DFT results

Task: estimate the r2SCAN+rVV10 result for trigonal SrMg5Sb4 (P-3m1, no. 164).
Answer: mean on site force constant (Sr) 61 N/m, mean on site force constant (Mg) 62 N/m and mean on site force constant (Sb) 96 N/m

Task: estimate the r2SCAN result for Ru(TeO3)2 (P21/c).
Answer: mean on site force constant (Ru) 558 N/m, mean on site force constant (Te) 424 N/m and mean on site force constant (O) 222 N/m

Task: estimate the r2SCAN+rVV10 result for MgHg3Te4 (I-42m).
Answer: mean on site force constant (Mg) 79 N/m, mean on site force constant (Hg) 62 N/m and mean on site force constant (Te) 101 N/m

Q: What does r2SCAN give for D88 Zr5Si3?
A: The mean on site force constant (Zr) is 173 N/m and the mean on site force constant (Si) is 146 N/m.